ThAg8Al4 (I4/mmm, no. 139) | r2SCAN | cell volume (Z = 2) 464.4 Å³